r2SCAN+D3(BJ) gives HfSn3S6Se2 (Pm) a lattice constant a of 6.427 Å, a lattice constant b of 3.687 Å and a lattice constant c of 12.13 Å.
LDA gives InB4N5 (Imm2) (remark: doubtful: it includes the strain energy of another functional's geometry) a formation energy of -0.93 eV per atom.